compound, symmetry, method, result
Sc2TiZn3, P4/mmm, PBEsol+DMFT, γ 15.738 mJ/(mol K²)
tetragonal La2PtCu3Ga4 intermetallic, P-4m2, DFT-r2SCAN, hull distance 33 meV/atom; cohesive energy 4.28 eV/atom; Fermi-level density of states 0.60 per eV per atom; bare Sommerfeld coefficient 14.1 mJ/(mol K²); calculated density 8.41 g/cm^3; formation enthalpy with spin-orbit coupling -0.615 eV/atom